According to PBEsol, Cd4SSe2Te [Amm2, No. 38] has a wavenumber of the lowest-lying optical phonon at the Brillouin zone centre (negative if imaginary) of 25.94 cm-1, a Tr(κL)/3 at 300 K of 3.994 W/m-K and a directionally averaged lattice thermal conductivity at 300 K without isotope scattering of 4.045 W/m-K.